Within r2SCAN meta-GGA, trigonal Sc₂Ge₂SeS₄ in P-3m1 is found to have a unit cell volume of 196.0 Å³ and a number of atoms in the cell of 9. Within r²SCAN+rVV10, IrTe2 in P-3m1 is found to have a unit cell volume (Z = 1) of 73.05 Å³. Within PET-OMATPES (a learned potential that was trained on r²SCAN), at its own relaxed structure and not DFT's, hexagonal Pd2Ge in P-62m is found to have a unit cell volume of 135.7 Å³, a number of formula units Z of 3 and a volume per atom of 15.08 Å³. Within r2SCAN meta-GGA, tetragonal LaNiN₂ in P4/mmm is found to have a unit cell volume of 52.45 Å³ and a number of atoms in the cell of 4. Within vdW-DF3-opt2, hexagonal Mg₃Y₃RhAgCu in P-6 is found to have a unit cell volume (9 atoms) of 192.9 Å³. Within r2SCAN meta-GGA, Nb3Mo3RuRh in Pmm2 is found to have a unit cell volume of 128.7 Å³ and a number of formula units Z of 1. Within r2SCAN meta-GGA, monoclinic Fe₃CoAl in Cm is found to have a unit cell volume (Z = 4) of 237.4 Å³ and a volume per atom of 11.87 Å³. orthorhombic Ni₃Hg₂Sn in Fmm2 was studied in r2SCAN meta-GGA, where its unit cell volume (72 atoms) equals 1223 Å³ and its volume per atom equals 16.99 Å³.